According to r2SCAN meta-GGA, tetragonal AuScBa [P4/nmm, No. 129] has a plasma energy of 2.01 eV, a root mean square (RMS) electron velocity on the Fermi surface of 1.97 ×10⁵ m/s, a ρλ of 26.4 ×10⁻¹⁶ Ω m², a plasma frequency along the direction where it is lowest of 1.70 eV, a largest principal value of ω$_p$ of 2.15 eV and a product of resistivity and electron mean free path along the most favourable axis of 23.5 ×10⁻¹⁶ Ω m².
At the r²SCAN+rVV10 level, Pt2Te3 [R-3m] shows a plasma energy of 3.59 eV, a root mean square (RMS) electron velocity on the Fermi surface of 6.79 ×10⁵ m/s, a ρλ of 27.0 ×10⁻¹⁶ Ω m², a plasma frequency along the direction where it is lowest of 2.33 eV, a largest principal value of ω$_p$ of 4.08 eV and a product of resistivity and electron mean free path along the most favourable axis of 21.0 ×10⁻¹⁶ Ω m².
At the r2SCAN meta-GGA level, triclinic Au$_2$Pd$_5$Ni$_2$ [P-1, No. 2] shows a plasma energy of 4.85 eV, a root mean square (RMS) electron velocity on the Fermi surface of 4.56 ×10⁵ m/s, a ρλ of 12.3 ×10⁻¹⁶ Ω m², a plasma frequency along the direction where it is lowest of 4.71 eV, a largest principal value of ω$_p$ of 5.01 eV and a product of resistivity and electron mean free path along the most favourable axis of 11.2 ×10⁻¹⁶ Ω m².
According to r2SCAN meta-GGA, ScPdP [Pnma] has a plasma energy of 0.63 eV, a root mean square (RMS) electron velocity on the Fermi surface of 2.88 ×10⁵ m/s, a ρλ of 398 ×10⁻¹⁶ Ω m², a plasma frequency along the direction where it is lowest of 0.41 eV, a largest principal value of ω$_p$ of 0.84 eV and a product of resistivity and electron mean free path along the most favourable axis of 229 ×10⁻¹⁶ Ω m².